Computed values

4H-GaN (P6<sub>3</sub>mc) by DFT-r2SCAN → theoretical Kane energy parameter of the lowest vertical band-to-band transition 11.34 eV
Mg<sub>2</sub>AuTaO<sub>6</sub> (P2<sub>1</sub>/m), gap: HSE06, wavelength: 589, thickness: 500 by DFT-r2SCAN → theoretical Kane energy parameter of the lowest vertical band-to-band transition 0.00 eV